Calculated properties

* ordered Sc₀.₇₅In₀.₂₅N (R3̄m, No. 166): DFT (PBEsol) volume of the unit cell (hexagonal axes) 276.9 Å³, number of atoms in the cell 24
* HfSiC2 (P3m1): SevenNet-0 (machine-learned potential) volume of the unit cell (Z = 1) 51.61 Å³
* tungsten disulphide (WS₂) (P6̄m2, No. 187): r2SCAN+rVV10 volume of the unit cell (3 atoms) 59.40 Å³
* Zn₂Sb₂O₇ (C2/m, No. 12): PET-OMAD-S (machine-learned potential) volume of the unit cell 315.9 Å³, number of atoms in the cell 22, volume per atom 14.36 Å³
* KLaTc2O6 (Fm-3m): DFT (r2SCAN) volume of the unit cell 493.2 Å³, number of atoms in the cell 40
* CsSrAlI₆ (P312, No. 149): PET-OMAD-S (machine-learned potential) volume of the unit cell (9 atoms) 437.7 Å³
* K₅As₃O₁₀ (P2₁2₁2₁, No. 19): DFT (r2SCAN) volume of the unit cell 1221 Å³, number of atoms in the cell 72, volume per atom 16.96 Å³
* AlGeO₃ (P3̄1m, No. 162): DFT (r2SCAN) volume of the unit cell (Z = 2) 116.6 Å³